δ-Al₃Ni₂ by r2SCAN → volume 13.5 Å³/atom
wurtzite CdSe (P6₃mc), P = 2 GPa by PBEsol → calculated smallest direct gap 0.603 eV; vs observed: CdSe (P63mc) at ambient pressure: band gap = 1.7 eV (bulk)